MgBiS2I in C2/m
functional: DFT-LDA
volume of the conventional unit cell (20 atoms): 493.7 Å³
volume per atom: 24.69 Å³

ScB2N3 in C2/m
functional: SevenNet-0 (machine-learned potential)
unit cell volume: 219.3 Å³
number of formula units Z: 4

LiAgAl2Te4 in Pc
functional: r²SCAN+rVV10
cell volume: 479.2 Å³
number of formula units Z: 2

ZrSSe in Pnma
functional: DFT (PBEsol)
unit cell volume: 250.8 Å³
number of formula units Z: 4

HgGa4As4S in R3m
functional: HSE06+D3
volume of the unit cell (hexagonal axes): 676.2 Å³
number of atoms in the cell: 30

In2Al2N3As in Pm
functional: DFT (r2SCAN)
cell volume V (Z = 1): 122.6 Å³
volume per atom: 15.32 Å³

Ti3NiZn2 in P4/mmm
functional: DFT (r2SCAN)
volume of the conventional unit cell: 88.74 Å³
number of formula units Z: 1
volume per atom: 14.79 Å³

Ta3W2Mo in P3m1
functional: PET-OMat-S (machine-learned potential)
volume of the unit cell (Z = 1): 102.0 Å³

NaFeF3 in Cmcm
functional: MACE-MPA-0 (machine-learned potential)
remark: doubtful: it relaxed to a cell whose proportions differ from the given one's by over 8%
conventional cell volume: 255.7 Å³
number of atoms in the cell: 20

P in Pm-3m
functional: r²SCAN+rVV10
unit cell volume: 14.37 Å³
number of atoms in the cell: 1

Hg4SSeTe2 in Cm
functional: DFT (PBE)
cell volume V: 530.1 Å³
number of formula units Z: 2

Ti6Sn2O in Fm-3m
functional: PET-OMat-S (machine-learned potential)
unit cell volume: 584.8 Å³
number of atoms in the cell: 36

Sn2GeTe3 in P-3m1
functional: DFT-LDA
conventional cell volume (6 atoms): 170.0 Å³

NiCu in Pm-3m
functional: PET-OMat-S (machine-learned potential)
cell volume (2 atoms): 22.48 Å³

Pb2YInSe5 in Cmc21
functional: DFT (PBEsol)
volume of the conventional unit cell: 962.9 Å³
number of formula units Z: 4

NbTa3Co7Cu in P3m1
functional: DFT (PBEsol)
volume of the unit cell (Z = 1): 147.9 Å³
volume per atom: 12.33 Å³

B2Al8P2Sb7As in Pm
functional: MACE-MPA-0 (machine-learned potential)
unit-cell volume: 496.2 Å³
number of formula units Z: 1

Ni2NbBO6 in Pnma
functional: DFT (r2SCAN)
unit cell volume: 388.4 Å³
number of atoms in the cell: 40

SrLuAgSe3 in Cmcm
functional: hybrid DFT (HSE06)
volume of the unit cell (24 atoms): 605.8 Å³

Sr6CuN in C2/m
functional: r²SCAN+D3(BJ)
cell volume (16 atoms): 614.8 Å³
volume per atom: 38.43 Å³

strontium orthogermanate in I4/mmm
functional: DFT (r2SCAN)
unit cell volume: 182.6 Å³
number of atoms in the cell: 14

Ba6ZnHg2In3 in Immm
functional: DFT (PBEsol)
unit-cell volume (Z = 2): 841.2 Å³

MnAu4 in I4/m
functional: DFT (PBEsol)
cell volume: 163.8 Å³
number of formula units Z: 2

NaLiIn2Te4 in I422
functional: PET-MAD-S 1.6 (machine-learned potential)
unit cell volume: 489.4 Å³
number of atoms in the cell: 16

lithium orthothiophosphate in P-43m
functional: r²SCAN-L
unit cell volume (Z = 1): 153.6 Å³

Gd3Al5O12 in Ia-3d
functional: DFT (r2SCAN)
cell volume V: 1774 Å³
number of atoms in the cell: 160
volume per atom: 11.09 Å³

LiAuZn in P3m1
functional: DFT (r2SCAN)
unit cell volume (9 atoms): 134.0 Å³

Lu2HfN3 in P-3m1
functional: hybrid DFT (HSE06)
unit cell volume (Z = 1): 75.93 Å³

TiAuGa2 in P4/mmm
functional: HISS
cell volume (Z = 1): 62.84 Å³

UPdPt4 in F-43m
functional: SevenNet-l3i5 (machine-learned potential)
unit cell volume: 421.3 Å³
number of formula units Z: 4

Ga2GeS in I-42d
functional: optB88-vdW
cell volume V: 378.6 Å³
number of formula units Z: 4
volume per atom: 23.66 Å³

rock-salt GeC in Fm-3m
functional: rSCAN
unit cell volume (Z = 4): 81.29 Å³